Sr5NbN5 (#57)
functional: r²SCAN
unit-cell volume: 842.2 Å³
number of formula units Z: 4

α-BiB3O6
functional: PBE
unit-cell volume: 248.3 Å³
number of atoms in the cell: 20

Pb2HfSnO6 (#83)
functional: SevenNet-0 (machine-learned potential)
unit-cell volume: 140.9 Å³
number of formula units Z: 1
volume per atom: 14.09 Å³

LaIrRh (#74)
functional: r2SCAN+rVV10
unit-cell volume (Z = 4): 223.5 Å³
volume per atom: 18.62 Å³

CdGe2O5 (#2)
functional: r²SCAN
unit-cell volume: 179.8 Å³
number of formula units Z: 2

HfTi3Se8 (C2/m)
functional: GFN1-xTB (tight binding)
remark: doubtful: it relaxed to a cell whose proportions differ from the given one's by over 8%
unit-cell volume (24 atoms): 490.1 Å³
volume per atom: 20.42 Å³

Mg2FeAlTi2(PO4)6 (#146)
functional: r2SCAN+U
unit-cell volume (hexagonal axes, 108 atoms): 1273 Å³

CrVS3 (P21/m)
functional: r²SCAN
unit-cell volume (Z = 2): 174.3 Å³

Nb2HfTaC2N2 (#12)
functional: r²SCAN
unit-cell volume: 359.4 Å³
number of formula units Z: 4

KGdMnTe3 (Cmcm)
functional: r2SCAN+rVV10
unit-cell volume: 798.7 Å³
number of atoms in the cell: 24

Ti2SiGeO8 (#119)
functional: TPSS
unit-cell volume: 248.6 Å³
number of formula units Z: 2

Sr2NbTiO6 (P4/mmm)
functional: SevenNet-l3i5 (machine-learned potential)
unit-cell volume (10 atoms): 130.2 Å³